DFT-HSE06 gives S₅Se₂TeZn₈ (P3m1, No. 156) a unit cell volume of 349.2 Å³ and a number of formula units Z of 1. DFT-HSE06 gives AuI₄K (P2₁/c, No. 14) a volume of the unit cell of 1031 Å³ and a number of atoms in the cell of 24. r2SCAN+D4 gives Ge₂Sb₄Zn₃ (P-43m, No. 215) a conventional cell volume of 242.5 Å³, a number of atoms in the cell of 9 and a volume per atom of 26.94 Å³. DFT-r2SCAN predicts that BaSrSnO4 (Cmc21) has a conventional cell volume of 440.3 Å³ and a number of atoms in the cell of 28. DFT-HSE06 gives B₄Zr₃ (Immm, No. 71) a volume of the unit cell (Z = 2) of 168.1 Å³. DFT-PBE gives As₅NiOs₃Sb₃ (Pm, No. 6) a cell volume of 228.3 Å³, a number of formula units Z of 1 and a volume per atom of 19.03 Å³. DFT-PBEsol predicts that O₃SiZn (R3c, No. 161) has a unit cell volume (hexagonal axes) of 253.1 Å³ and a number of atoms in the cell of 30. DFT-r2SCAN gives CuPtW (P4/nmm, No. 129) a unit cell volume of 85.10 Å³ and a number of formula units Z of 2.